{"formula": "Al2PI3", "sg": "No. 122", "xc": "DFT-r2SCAN", "unit-cell volume (Z = 16) [Å³]": 3132, "volume per atom [Å³]": 32.62}
{"formula": "TaRhB2", "sg": "Pnma", "xc": "DFT-r2SCAN", "unit cell volume (Z = 4) [Å³]": 170.1}
{"formula": "AlInAg2O4", "sg": "No. 187", "xc": "DFT-PBE", "cell volume V (16 atoms) [Å³]": 212.5, "volume per atom [Å³]": 13.28}
{"formula": "Ta14O17", "sg": "No. 139", "xc": "DFT-r2SCAN", "unit cell volume (Z = 2) [Å³]": 852.5}
{"formula": "AsAlNSb", "sg": "R3m", "xc": "DFT-PBEsol", "conventional cell volume (hexagonal axes) [Å³]": 242.2, "number of atoms in the cell": 12, "volume per atom [Å³]": 20.18}
{"formula": "calcium metavanadate", "sg": "No. 12", "xc": "SCAN", "cell volume V [Å³]": 250.4, "number of atoms in the cell": 18}
{"formula": "Mo2ZnO7", "sg": "No. 4", "xc": "DFT-r2SCAN", "unit cell volume [Å³]": 362.2, "number of atoms in the cell": 20}
{"formula": "BiAlMg2O6", "sg": "No. 146", "xc": "AM05", "unit cell volume (hexagonal axes) [Å³]": 322.7, "number of formula units Z": 3, "volume per atom [Å³]": 10.76}
{"formula": "MnRb3O4", "sg": "No. 11", "xc": "r²SCAN+U", "unit-cell volume (16 atoms) [Å³]": 318.1}
{"formula": "orthorhombic zinc monoantimonide", "sg": "No. 61", "xc": "DFT-PBEsol", "unit-cell volume (16 atoms) [Å³]": 380.8, "volume per atom [Å³]": 23.80}
{"formula": "Ta2CF2", "sg": "No. 164", "xc": "DFT-r2SCAN", "unit cell volume (5 atoms) [Å³]": 63.10}
{"formula": "Cd2Zn2Mn3Sc2", "sg": "No. 42", "xc": "r²SCAN+rVV10", "cell volume V [Å³]": 556.2, "number of atoms in the cell": 36, "volume per atom [Å³]": 15.45}
{"formula": "RuPSe", "sg": "No. 14", "xc": "r²SCAN+rVV10", "unit cell volume (Z = 4) [Å³]": 195.4}
{"formula": "PtCuGaAs", "sg": "P3m1", "xc": "MACE-MPA-0 (machine-learned potential)", "conventional cell volume [Å³]": 67.85, "number of atoms in the cell": 4}
{"formula": "FeLaSb2", "sg": "No. 51", "xc": "DFT-r2SCAN", "volume of the unit cell [Å³]": 409.4, "number of formula units Z": 4}
{"formula": "GaAlP2", "sg": "P-4m2", "xc": "MACE-MPA-0 (machine-learned potential)", "unit cell volume (4 atoms) [Å³]": 83.28, "volume per atom [Å³]": 20.82}
{"formula": "In3Ga4P6As", "sg": "R3m", "xc": "DFT-r2SCAN", "unit-cell volume (hexagonal axes) [Å³]": 963.3, "number of atoms in the cell": 42}
{"formula": "Cu2CaSiSe4", "sg": "No. 121", "xc": "DFT-HSE06", "cell volume V (16 atoms) [Å³]": 375.9, "volume per atom [Å³]": 23.49}
{"formula": "AlMoCo10", "sg": "R-3", "xc": "DFT-PBEsol", "volume of the unit cell (hexagonal axes) [Å³]": 389.0, "number of atoms in the cell": 36, "volume per atom [Å³]": 10.81}
{"formula": "Sc3As2S", "sg": "No. 71", "xc": "DFT-r2SCAN", "volume of the unit cell [Å³]": 235.4, "number of atoms in the cell": 12, "volume per atom [Å³]": 19.62}
{"formula": "Al4LaBa", "sg": "No. 191", "xc": "DFT-r2SCAN", "unit cell volume [Å³]": 172.0, "number of atoms in the cell": 6, "volume per atom [Å³]": 28.67}
{"formula": "ZnCd4S3Se2", "sg": "No. 8", "xc": "Stillinger-Weber (force field)", "unit-cell volume [Å³]": 497.4, "number of atoms in the cell": 20}
{"formula": "Si2CGe", "sg": "No. 115", "xc": "DFT-r2SCAN", "conventional cell volume [Å³]": 120.6, "number of atoms in the cell": 8}
{"formula": "MgVI4", "sg": "P2/m", "xc": "r²SCAN+D3(BJ)", "unit cell volume [Å³]": 199.5, "number of atoms in the cell": 6}